Th5Sb4As [R-3m, No. 166] / r²SCAN+rVV10 / average volume per atom: 30.9 Å³ per atom
C17H16N2 [I41, No. 80] / r²SCAN+rVV10 / average volume per atom: 10.0 Å³ per atom